Calculated properties

tetragonal BaPdPtSn2 [I-4m2, tetragonal] | DFT-r2SCAN | reflection dip wavelength λ_dip: 540 nm | reflectance at the dip: 35 %
monoclinic Cu3AgZn2 [C2/m, monoclinic] | DFT-r2SCAN | reflection dip wavelength λ_dip: 440 nm | reflectance at the dip: 48 %